First-principles data

Formula  Space group  System  Theory  Remark  Result
La3BO3N2  Pnma  N vacancy, site 4c at 0.24 0.25 0.3  r2SCAN with HSE06 band edges  further charges may be stable  unpaired-electron count n_unp at a net charge of +3 0.00; unpaired-electron count n_unp at a net charge of +2 1; unpaired-electron count n_unp at a net charge of +1 0.00
tetragonal Y2IrPd  P4/mmm  -  r²SCAN  -  hyperbolic spectral bandwidth Δ(ħω) 0.00 eV; interband ε2 averaged over 800–2500 nm 29
Nb(S2)(P2S6)  Cmce  (111) surface, ending in S over 2 S  r2SCAN+rVV10  -  surface relaxation Δz of the outer S atoms (relative to the slab center, outward positive) 0.19 Å
monoclinic calcium metavanadate  C2/m  absolute temperature 300 K  r²SCAN  -  a-axis lattice thermal conductivity of a single 100 nm grain 2.0 W/(m K); intragranular κ_lat along the b axis (grain size 100 nm) 5.8 W/(m K); c-axis lattice thermal conductivity of a single 100 nm grain 2.8 W/(m K)
monoclinic Ba2Ti6O11N2  Cm  gap: own, wavelength: 589, thickness: 500  r2SCAN with independent particles and r2SCANh's gap, at 589 nm  -  n at 589 nm (for ħω < direct Eg) 2.497; birefringence Δn at 589 nm for a photon energy below the direct gap 0.298
Pd72AuSi23  P1  -  r²SCAN  -  volume 14.6 A^3/atom
Sr0.5Ca0.5Zr0.25Ti0.75O3/KTa0.5Sb0.5O3 heterojunction (substrate: Sr0.5Ca0.5Zr0.25Ti0.75O3(001))  -  -  a dielectric-dependent hybrid + SOC  this method failed a lab check: barrier for electrons  CBM of the second layer relative to the first layer 0.918 eV
tetragonal Be4Zn2As2Te3  I-4m2  -  r²SCAN  -  crystal density 5.19 g/cm3; energy above the lowest-energy combination of other phases 71 meV atom⁻¹; E_coh 3.09 eV per atom
trigonal calcium phosphide  P-3m1  -  r2SCAN+rVV10 shifted to the HSE06 gap  -  calculated absorption threshold measured from the band-gap energy 0.71 eV; direct optical absorption onset E_onset at 10 μm⁻¹ 2.73 eV; α_dir(589 nm) 0.00 per μm; limiting efficiency of a 0.5-micrometre-thick solar cell based on the direct absorption spectrum 6.7 %
hexagonal Nb4AlC2  P6_3/mmc  wavelength: 633, thickness: 10  r2SCAN, from the optical spectrum  -  ħω_p (Drude) 3.57 eV
Fe5Al3  Im-3m  +2% biaxial strain in the (001) plane  GGA-PBEsol  -  electronic DOS in a window of about ±0.2 eV centered on the Fermi energy 1.035 states/eV per atom; electron spin polarization in an energy window around EF -41.47 %; maximum atom-resolved spin moment 2.163 μB; E_MCA (positive: easy axis, negative: easy plane) 0.017 meV atom⁻¹; magnetocrystalline anisotropy energy per unit volume (positive values favor an easy axis) 0.236 MJ/m³; μ_orb of the most magnetic element 0.034 μB
monoclinic lanthanum magnesium pentaborate  P2_1/c  -  r²SCAN  -  calculated electronic band gap 5.63 eV
cubic Cs2NaAlF6  -  +1% (001) biaxial strain  HSE  -  lowest Γ-point phonon frequency excluding acoustic modes (imaginary reported as negative) 79.66 cm^-1
In0.375Al0.625As/AlAs0.625Sb0.375 heterojunction (substrate: GaAs0.6875Sb0.3125(001))  -  -  HSE06 + SOC  -  CBM of the second layer relative to the first layer 0.059 eV; VBM of the first layer relative to the second layer -0.296 eV; calculated energy gap of the first layer 1.741 eV; calculated energy gap of the second layer 1.504 eV
orthorhombic MnAg6Pt2  Immm  -  GGA-PBEsol  -  magnetic moment 0.50 μB/atom
VMnIr6  P4/mmm  -  r²SCAN  -  logarithmic volume derivative of the magnetic moment 1.17; bulk modulus B 314 GPa